Simulation summary

Task: estimate the r2SCAN result for Sr2TcO4 (I4/mmm).
Answer: r.m.s. amplitude of thermal vibration of Sr along the c-axis at T = 298 K 0.067 Å, rms displacement of Sr perpendicular to c at 298 K 0.087 Å, r.m.s. amplitude of thermal vibration of Tc along the c-axis at T = 298 K 0.059 Å, rms displacement of Tc perpendicular to c at 298 K 0.049 Å, r.m.s. amplitude of thermal vibration of O along the c-axis at T = 298 K 0.087 Å and rms displacement of O perpendicular to c at 298 K 0.094 Å

Q: What does r2SCAN give for SrCa(CO3)2 (Pmc21)?
A: The Sr rms displacement from equilibrium along a, ⟨u_a²⟩^(1/2), at 298 K is 0.092 Å, the r.m.s. amplitude of vibration of strontium parallel to the b axis at 298 K is 0.082 Å, the r.m.s. amplitude of thermal vibration of Sr along the c-axis at T = 298 K is 0.088 Å, the Ca rms displacement from equilibrium along a, ⟨u_a²⟩^(1/2), at 298 K is 0.091 Å, the r.m.s. amplitude of vibration of calcium parallel to the b axis at 298 K is 0.099 Å and the r.m.s. amplitude of thermal vibration of Ca along the c-axis at T = 298 K is 0.089 Å.

Task: estimate the r2SCAN result for tetragonal molybdenum monoboride.
Answer: r.m.s. amplitude of thermal vibration of Mo along the c-axis at T = 298 K 0.044 Å, rms displacement of Mo perpendicular to c at 298 K 0.046 Å, r.m.s. amplitude of thermal vibration of B along the c-axis at T = 298 K 0.067 Å and rms displacement of B perpendicular to c at 298 K 0.059 Å

Q: What does r²SCAN+U give for barium cobalt indium oxide (BaCo4InO7) (P1)?
A: The Ba rms displacement from equilibrium along a, ⟨u_a²⟩^(1/2), at 298 K is 0.116 Å, the r.m.s. amplitude of vibration of barium parallel to the b axis at 298 K is 0.111 Å, the r.m.s. amplitude of thermal vibration of Ba along the c-axis at T = 298 K is 0.129 Å, the Co rms displacement from equilibrium along a, ⟨u_a²⟩^(1/2), at 298 K is 0.087 Å, the r.m.s. amplitude of vibration of cobalt parallel to the b axis at 298 K is 0.087 Å and the r.m.s. amplitude of thermal vibration of Co along the c-axis at T = 298 K is 0.090 Å.